Simulation summary

| Formula | Space group | Functional | Result |
|---|---|---|---|
| BaSr2S3 | P-3m1 | PET-OMat-S (machine-learned potential) | unit cell volume 178.4 Å³; number of atoms in the cell 6 |
| Al2O3 (aluminum oxide) | R3m, No. 160 | GGA-PBEsol | unit cell volume (hexagonal axes) 137.0 Å³; number of formula units Z 3 |
| Zr3TiTa6Si8 (zirconium titanium tantalum silicide) | P1, No. 1 | r²SCAN | unit cell volume (18 atoms) 293.1 Å³; volume per atom 16.28 Å³ |
| Al8Ga4La2PdPt | I4/mmm, No. 139 | PBEsol+SOC | unit cell volume (Z = 2) 594.5 Å³; volume per atom 18.58 Å³ |
| β-BMn | - | r²SCAN | unit cell volume (8 atoms) 66.72 Å³; volume per atom 8.340 Å³ |
| BeGa2N4Si | C2221, No. 20 | r²SCAN | unit cell volume 324.5 Å³; number of atoms in the cell 32 |
| ZrSiS | P4/nmm | LDA | unit cell volume (6 atoms) 97.30 Å³ |
| Pb4SSe3 | P4/mmm, No. 123 | r2SCAN+rVV10 | unit cell volume 227.1 Å³; number of formula units Z 1; volume per atom 28.39 Å³ |